r²SCAN+rVV10 with HSE06 band edges predicts that orthorhombic BiF3(010) covered by orthorhombic KAuO2(011) has an Ev(KAuO2) - Ev(BiF3) of 1.95 eV. r²SCAN+rVV10 with HSE06 band edges gives Pmc21 AlGaN2(010) [wurtzite (10-10)] on P42/mnm SnO2(110) an Ev(AlGaN2) - Ev(SnO2) of 1.26 eV and an Ec(AlGaN2) - Ec(SnO2) of 2.79 eV. r²SCAN+rVV10 with HSE06 band edges predicts that I41/a CaWO4(001) on I4/mmm BaO2(001) has an Ev(CaWO4) - Ev(BaO2) of -2.52 eV and an Ec(CaWO4) - Ec(BaO2) of -0.800 eV. r²SCAN+rVV10 with HSE06 band edges gives trigonal SrZn2P2(10-11) covered by orthorhombic Ba3P4(010) an Ev(Ba3P4) - Ev(SrZn2P2) of -0.27 eV and an Ec(Ba3P4) - Ec(SrZn2P2) of -0.64 eV. r²SCAN+rVV10 with HSE06 band edges gives rhombohedral Bi2Se3(0001) covered by rhombohedral Sb2Te2Se(0001) an Ev(Sb2Te2Se) - Ev(Bi2Se3) of 0.957 eV and an Ec(Sb2Te2Se) - Ec(Bi2Se3) of 0.942 eV. r²SCAN+rVV10 with HSE06 band edges predicts that tetragonal BaCu2O2(001) covered by orthorhombic LaYO3(100), coincidence cell 2 has an Ev(LaYO3) - Ev(BaCu2O2) of -1.65 eV and an Ec(LaYO3) - Ec(BaCu2O2) of 2.12 eV. r²SCAN+rVV10 with HSE06 band edges predicts that cubic SrTiO3(100) covered by rhombohedral TlErS2(0001) (remark: 4f levels left out) has an Ev(TlErS2) - Ev(SrTiO3) of 3.35 eV and an Ec(TlErS2) - Ec(SrTiO3) of 1.83 eV. r²SCAN+rVV10 with dielectric-dependent hybrid r²SCAN band edges gives tetragonal InGaP2(100) [zincblende (110)] covered by cubic CuBr(110), coincidence cell 3 (remark: this method missed its lab check) an Ev(CuBr) - Ev(InGaP2) of -0.03 eV and an Ec(CuBr) - Ec(InGaP2) of 0.75 eV.